{"formula": "Ti₃Se₂S₄", "sg": "No. 12", "xc": "HSE03", "remark": "doubtful: it includes the strain energy of another functional's geometry", "TiSe₂–TiS₂ mixing energy (P3̄m1 endmembers as reference) [meV per atom]": 0.788}